1. orthorhombic KAgZnS2 (space group Cmme): r2SCAN+rVV10 abs(CQ) for S 4.71 MHz, S NQR frequency ν_NQR (highest line) 2.47 MHz
2. orthorhombic Ba2H2O (space group Ibam): r2SCAN+rVV10 abs(CQ) for O 0.842 MHz, O NQR frequency ν_NQR (highest line) 0.247 MHz, EFG tensor eigenvalue Vzz for H 0.098 ×10²¹ V/m², η of the EFG at H 0.32, abs(CQ) for H 0.0068 MHz, H NQR frequency ν_NQR (highest line) 0.0057 MHz
3. tetragonal CaCu2BS4 (space group I-42m): DFT-r2SCAN abs(CQ) for Cu 8.91 MHz, Cu NQR frequency ν_NQR (highest line) 4.45 MHz, EFG tensor eigenvalue Vzz for B 0.16 ×10²¹ V/m², η of the EFG at B 0.00, abs(CQ) for B 0.156 MHz, B NQR frequency ν_NQR (highest line) 0.078 MHz
4. KMnF3 (space group Imma): r2SCAN+U abs(CQ) for Mn 2.38 MHz, Mn NQR frequency ν_NQR (highest line) 0.693 MHz